Calculated properties

Q: What does r²SCAN give for Sc11KSe16 (No. 166)?
A: The ρ is 4.01 g/cm³, the E_compound − E_competing phases is 30 meV per atom, the cohesive energy Ec is 4.98 eV atom⁻¹ and the DOS at the Fermi level is 0.23 per eV per atom.

Q: What does MACE-MPA-0 (machine-learned potential) give for AlGa4P4Sb (No. 44)?
A: The lowest zone-center optical phonon frequency (negative if imaginary) is 66.93 cm^-1.